First-principles data

La$_{4}$SiSeS$_{2}$ (No. 10)
functional: r²SCAN+rVV10
shear modulus: 42.0 GPa
tensile modulus: 106 GPa
Poisson's ratio: 0.26
ρ: 5.52 g/cm3
bulk modulus under hydrostatic loading: 74.9 GPa
universal anisotropy index A^U: 1.5

Sc$_{6}$As$_{5}$Te (No. 12)
functional: r²SCAN
shear modulus: 60 GPa
tensile modulus: 147 GPa

Y$_{3}$Mg$_{2}$Au$_{3}$Sn (No. 38)
functional: r²SCAN
shear modulus: 36.0 GPa
tensile modulus: 94.5 GPa
Poisson's ratio: 0.31
ρ: 8.34 g/cm3
bulk modulus under hydrostatic loading: 83.2 GPa
universal anisotropy index A^U: 0.41

L12 Pd$_{3}$Ag
functional: r²SCAN
shear modulus: 48.7 GPa
tensile modulus: 133 GPa
Poisson's ratio: 0.36
ρ: 11.5 g/cm3
bulk modulus under hydrostatic loading: 158 GPa
universal anisotropy index A^U: 1.3

Ba2Mg2Zn3 (C2/m)
functional: r²SCAN
shear modulus: 15.2 GPa
tensile modulus: 38.4 GPa
Poisson's ratio: 0.26
ρ: 4.67 g/cm3
bulk modulus under hydrostatic loading: 26.0 GPa
universal anisotropy index A^U: 1.1

ScMnAl (No. 74)
functional: r²SCAN
shear modulus: 66.0 GPa
tensile modulus: 155 GPa
Poisson's ratio: 0.18
ρ: 3.99 g/cm3
bulk modulus under hydrostatic loading: 80.1 GPa
universal anisotropy index A^U: 0.04

Li$_{2}$SrSiO$_{4}$ (No. 121)
functional: r²SCAN
shear modulus: 56 GPa
tensile modulus: 142 GPa

FeNbF$_{6}$ (No. 2)
functional: r²SCAN+U
shear modulus: 16.7 GPa
tensile modulus: 36.7 GPa
Poisson's ratio: 0.10
ρ: 3.82 g/cm3
bulk modulus under hydrostatic loading: 10.4 GPa
universal anisotropy index A^U: 5.8

BaV4O8 (C2/m)
functional: r²SCAN+U
shear modulus: 34.7 GPa
tensile modulus: 90.8 GPa
Poisson's ratio: 0.31
ρ: 4.11 g/cm3
bulk modulus under hydrostatic loading: 76.2 GPa
universal anisotropy index A^U: 3.9

TiS (No. 187)
functional: r²SCAN
shear modulus: 107 GPa
tensile modulus: 259 GPa

P$_{2}$N$_{7}$H$_{12}$Br (No. 2)
functional: r²SCAN+rVV10
shear modulus: 8.0 GPa
tensile modulus: 20.7 GPa
Poisson's ratio: 0.29
ρ: 1.96 g/cm3
bulk modulus under hydrostatic loading: 14.7 GPa
universal anisotropy index A^U: 1.8

BaSc2O(BO3)2 (R32)
functional: r²SCAN
shear modulus: 16.1 GPa
tensile modulus: 44.9 GPa
Poisson's ratio: 0.40
ρ: 2.82 g/cm3
bulk modulus under hydrostatic loading: 72.4 GPa
universal anisotropy index A^U: 3.4

CaCo$_{2}$GeO$_{6}$ (No. 12)
functional: r²SCAN
shear modulus: 76 GPa
tensile modulus: 190 GPa

Li$_{7}$RuBi (No. 156)
functional: GGA-PBEsol
shear modulus: 12 GPa
tensile modulus: 32 GPa

Na$_{2}$AgCr$_{2}$O$_{8}$ (No. 14)
functional: r²SCAN+U
shear modulus: 12 GPa
tensile modulus: 30 GPa

Ca$_{2}$Pd$_{6}$Ge (No. 12)
functional: r²SCAN
shear modulus: 36.1 GPa
tensile modulus: 97.9 GPa
Poisson's ratio: 0.36
ρ: 8.11 g/cm3
bulk modulus under hydrostatic loading: 113 GPa
universal anisotropy index A^U: 0.37

Ca$_{2}$NiSi$_{2}$ (No. 12)
functional: r²SCAN
shear modulus: 25.9 GPa
tensile modulus: 68.0 GPa
Poisson's ratio: 0.31
ρ: 3.22 g/cm3
bulk modulus under hydrostatic loading: 57.5 GPa
universal anisotropy index A^U: 4.3

ZrTiCu (No. 129)
functional: r²SCAN
shear modulus: 50.1 GPa
tensile modulus: 132 GPa
Poisson's ratio: 0.32
ρ: 6.54 g/cm3
bulk modulus under hydrostatic loading: 122 GPa
universal anisotropy index A^U: 0.40

Pt$_{5}$PbSi (No. 123)
functional: r²SCAN
shear modulus: 59.3 GPa
tensile modulus: 162 GPa
Poisson's ratio: 0.36
ρ: 17.5 g/cm3
bulk modulus under hydrostatic loading: 198 GPa
universal anisotropy index A^U: 1.1

bayerite Al(OH)$_{3}$ (No. 14)
functional: r²SCAN+rVV10
shear modulus: 27.0 GPa
tensile modulus: 71.0 GPa
Poisson's ratio: 0.31
ρ: 2.59 g/cm3
bulk modulus under hydrostatic loading: 59.7 GPa
universal anisotropy index A^U: 11
lab value: Al(OH)3 (gibbsite, P21/c): density 2.4 g/cm³ (average for mineral); Al(OH)3 (phase not stated): bulk modulus 49 GPa

A-site-ordered perovskite BaLaCo2O6 (P4/mmm)
functional: r²SCAN+U
shear modulus: 85.7 GPa
tensile modulus: 220 GPa
Poisson's ratio: 0.28
ρ: 6.80 g/cm3
bulk modulus under hydrostatic loading: 169 GPa
universal anisotropy index A^U: 0.07

ScPdPtAl (No. 216)
functional: r²SCAN
shear modulus: 39.2 GPa
tensile modulus: 109 GPa
Poisson's ratio: 0.39
ρ: 9.73 g/cm3
bulk modulus under hydrostatic loading: 158 GPa
universal anisotropy index A^U: 0.93

Hf$_{4}$SnC$_{2}$Te (No. 187)
functional: r²SCAN
shear modulus: 98.9 GPa
tensile modulus: 242 GPa
Poisson's ratio: 0.23
ρ: 11.7 g/cm3
bulk modulus under hydrostatic loading: 147 GPa
universal anisotropy index A^U: 0.02

CsAgI$_{2}$ (No. 36)
functional: r²SCAN
shear modulus: 5 GPa
tensile modulus: 14 GPa